Calculated properties

We ran BLYP on lead sesquioxide [P2_1/c, monoclinic] and found that its cell volume (Z = 4) is 344.2 Å³.
We ran r2SCAN+rVV10 on CsRb(SH)(SeH) [P4, tetragonal] and found that its unit cell volume (24 atoms) is 595.7 Å³.
We ran PET-OMat-S (machine-learned potential) on chalcopyrite lithium indium sulfide [I-42d, tetragonal] and found that its unit cell volume (16 atoms) is 373.3 Å³ and its volume per atom is 23.33 Å³.
When NiVO3 [Cmcm, orthorhombic] is calculated with DFT-PBEsol (remark: doubtful), the volume of the conventional unit cell is 263.4 Å³, the number of atoms in the cell is 20 and the volume per atom is 13.17 Å³.
When In6P4AsSb [P3m1, trigonal] is calculated with PET-OMAD-S (machine-learned potential), the unit cell volume is 327.1 Å³ and the number of atoms in the cell is 12.
When HfNiSi2 [P4/nmm, tetragonal] is calculated with DFT-r2SCAN, the unit cell volume is 118.0 Å³, the number of atoms in the cell is 8 and the volume per atom is 14.75 Å³.
When RuNi2Zn3 [P4/mmm] is calculated with DFT-PBEsol, the conventional cell volume is 72.28 Å³ and the number of formula units Z is 1.
We ran DFT-r2SCAN on SrEuF4 [P4/mmm, tetragonal] and found that its unit cell volume (Z = 1) is 97.56 Å³ and its volume per atom is 16.26 Å³.
We ran DFT-PBEsol on PdCoPt3Ni3 [P-4m2, tetragonal] and found that its unit cell volume is 102.5 Å³ and its number of atoms in the cell is 8.
When PtMn [P4/mmm, tetragonal] is calculated with DFT-PBEsol (remark: doubtful: the run may have ended in a false, metastable or unconverged electronic or spin state), the conventional cell volume (2 atoms) is 27.91 Å³.
We ran PBE+D3(BJ) on K2CaH2Br2 [P4/mmm, tetragonal] and found that its unit cell volume is 196.4 Å³, its number of atoms in the cell is 7 and its volume per atom is 28.05 Å³.
When stibnite antimony sulfide is calculated with r2SCAN+D3(BJ), the cell volume V is 489.2 Å³ and the number of atoms in the cell is 20.
When ZrTeS [P3m1, trigonal] is calculated with rev-vdW-DF2, the cell volume V is 79.02 Å³ and the number of formula units Z is 1.
We ran r2SCAN+U+rVV10 on TlVAsI6 [P312, trigonal] and found that its volume of the conventional unit cell (9 atoms) is 347.5 Å³.
When NbSi2O6 [C222, orthorhombic] is calculated with DFT-PBE, the cell volume is 300.9 Å³ and the number of formula units Z is 2.
We ran r2SCAN+SOC on SrCd3Al2 [P6/mmm] and found that its unit cell volume (6 atoms) is 140.8 Å³.